1. LaNiPtAl5 (space group Imm2): r2SCAN elastic shear modulus 62.5 GPa, Young's modulus 156 GPa, Poisson ratio (ν) 0.25, mass density 6.13 g/cm³, bulk modulus 104 GPa, A_U 0.21
2. NiMnO3 (space group Pnnm): r2SCAN+U elastic shear modulus 80 GPa, Young's modulus 205 GPa
3. Ca2LaNi4Ga2 (space group C2/m): r2SCAN elastic shear modulus 28.5 GPa, Young's modulus 75.9 GPa, Poisson ratio (ν) 0.33, mass density 5.86 g/cm³, bulk modulus 73.7 GPa, A_U 1.1
4. MnNiPd2 (space group P4/mmm): r2SCAN elastic shear modulus 73.2 GPa, Young's modulus 191 GPa, Poisson ratio (ν) 0.31, mass density 9.88 g/cm³, bulk modulus 167 GPa, A_U 1.0
5. Mn2FeRh3 (space group P4/mmm): r2SCAN elastic shear modulus 91.3 GPa, Young's modulus 236 GPa, Poisson ratio (ν) 0.29, mass density 9.52 g/cm³, bulk modulus 192 GPa, A_U 0.09
6. VW3P8 (space group Cm): r2SCAN elastic shear modulus 127 GPa, Young's modulus 310 GPa, Poisson ratio (ν) 0.22, mass density 8.13 g/cm³, bulk modulus 183 GPa, A_U 0.27
7. RbGa3S5 (space group P21/c): r2SCAN+rVV10 elastic shear modulus 11.7 GPa, Young's modulus 29.9 GPa, Poisson ratio (ν) 0.28, mass density 3.40 g/cm³, bulk modulus 20.6 GPa, A_U 3.7
8. Ho6WN6F6 (space group R-3): r2SCAN elastic shear modulus 41 GPa, Young's modulus 109 GPa
9. Ni29Ir2O32 (space group Cm): r2SCAN+U elastic shear modulus 97 GPa, Young's modulus 252 GPa
10. YbCuSi (space group P63/mmc): r2SCAN elastic shear modulus 47.4 GPa, Young's modulus 119 GPa, Poisson ratio (ν) 0.25, mass density 7.88 g/cm³, bulk modulus 73.2 GPa, A_U 0.97
11. Ca2YZn9 (space group R-3m): r2SCAN elastic shear modulus 40.1 GPa, Young's modulus 101 GPa, Poisson ratio (ν) 0.26, mass density 5.84 g/cm³, bulk modulus 70.2 GPa, A_U 0.04
12. SrCuGa3 (space group I4mm): LDA elastic shear modulus 42 GPa, Young's modulus 106 GPa
13. Ba2MnP2 (space group Ibam): r2SCAN+rVV10 elastic shear modulus 21.0 GPa, Young's modulus 54.7 GPa, Poisson ratio (ν) 0.30, mass density 4.59 g/cm³, bulk modulus 45.4 GPa, A_U 0.44
14. RbC4N5 (space group P21/c): r2SCAN elastic shear modulus 5.7 GPa, Young's modulus 15.0 GPa, Poisson ratio (ν) 0.31, mass density 1.96 g/cm³, bulk modulus 10.4 GPa, A_U 3.6
15. Pb2CdUO8 (space group Pmmm): r2SCAN elastic shear modulus 46 GPa, Young's modulus 123 GPa
16. Mo3Ir5 (space group Amm2): r2SCAN elastic shear modulus 202 GPa, Young's modulus 508 GPa, Poisson ratio (ν) 0.26, mass density 17.8 g/cm³, bulk modulus 347 GPa, A_U 0.04
17. L12 trinickel silicide: r2SCAN elastic shear modulus 117 GPa, Young's modulus 303 GPa; vs expt.: Young's modulus 139.3 GPa
18. Mg2ZnMoO6 (space group R3): r2SCAN elastic shear modulus 56.6 GPa, Young's modulus 140 GPa, Poisson ratio (ν) 0.23, mass density 4.66 g/cm³, bulk modulus 78.9 GPa, A_U 1.4
19. calcium oxide (CaO): r2SCAN elastic shear modulus 82.1 GPa, Young's modulus 200 GPa; vs expt.: shear modulus 74 GPa (rock salt, 273 K, Hill average of single-crystal constants, ultrasonic pulse), Young's modulus 200 GPa (ceramic)
20. NaCuTiS3 (space group Pnma): r2SCAN+rVV10 elastic shear modulus 26 GPa, Young's modulus 66 GPa
21. Sc2CoRh (space group P4/mmm): r2SCAN elastic shear modulus 66.5 GPa, Young's modulus 169 GPa, Poisson ratio (ν) 0.27, mass density 6.52 g/cm³, bulk modulus 123 GPa, A_U 0.05
22. hexagonal europium hydroxide: r2SCAN elastic shear modulus 26.4 GPa, Young's modulus 70.9 GPa, Poisson ratio (ν) 0.34, mass density 5.28 g/cm³, bulk modulus 71.9 GPa, A_U 0.78; vs expt.: density 5.37 g/cm³
23. SrLa2InO (space group P4/mmm): r2SCAN+rVV10 elastic shear modulus 40.7 GPa, Young's modulus 100 GPa, Poisson ratio (ν) 0.23, mass density 6.25 g/cm³, bulk modulus 62.8 GPa, A_U 0.04
24. o-silicon phosphide: r2SCAN+rVV10 elastic shear modulus 25.1 GPa, Young's modulus 61.0 GPa, Poisson ratio (ν) 0.22, mass density 2.36 g/cm³, bulk modulus 24.0 GPa, A_U 5.0; vs expt.: density 2.4 g/cm³ (powder)